Computed values

crystal & space group & theory & result \\
\hline
L12 FePd3 & - & r2SCAN meta-GGA & volume of the conventional unit cell 57.92 Å³; number of atoms in the cell 4; volume per atom 14.48 Å³ \\
orthorhombic GdLuScH3O3 & Imm2, No. 44 & HSE06 hybrid DFT & volume of the conventional unit cell (Z = 2) 204.1 Å³ \\
rhombohedral In2AlN3 & R3, No. 146 & DFT (PBE) & volume of the conventional unit cell (hexagonal axes, Z = 6) 506.6 Å³ \\
Zr7SiAs6 & R-3 & r2SCAN meta-GGA & volume of the conventional unit cell (hexagonal axes, 42 atoms) 853.4 Å³ \\
tetragonal CeThSi4 & I-4m2, No. 119 & r2SCAN meta-GGA & volume of the conventional unit cell (Z = 2) 245.3 Å³ \\
hexagonal LaGa2H & P-6m2, No. 187 & r2SCAN meta-GGA & volume of the conventional unit cell (Z = 1) 71.24 Å³; volume per atom 17.81 Å³ \\
rhombohedral CaTlSeCl & R3m, No. 160 & DFT-LDA & volume of the conventional unit cell (hexagonal axes, 12 atoms) 331.2 Å³ \\
Rb2Cu9S6 & Pm & r2SCAN meta-GGA & volume of the conventional unit cell 317.0 Å³; number of formula units Z 1; volume per atom 18.65 Å³ \\